Calculations on SnInCu (P63mc, no. 186) (same cell size and shape as AuInSn) with DFT-r2SCAN yield a (ρλ)_c of 11.64 10⁻¹⁶ Ω m².

With DFT-r2SCAN, we obtain for Ga2CuPd (P4/mmm, no. 123) (same cell size and shape as PdCuAl2) a (ρλ)_c of 11.97 10⁻¹⁶ Ω m².

Calculations on YCu3Ge (P4mm) (on the lattice of YPt3Ge) with DFT-r2SCAN yield a (ρλ)_c of 11.62 10⁻¹⁶ Ω m².

With DFT-r2SCAN, we obtain for InY3 (P4/mmm, no. 123) (remark: doubtful) a (ρλ)_c of 21.62 10⁻¹⁶ Ω m².